Co3Ni2Cu in P3m1 / PBEsol (remark: another spin order may be lower) / magnetic moment: 6.04 μB per formula unit
rock-salt strontium polonide / r2SCAN+rVV10 / total spin moment per formula unit: 0.00 μB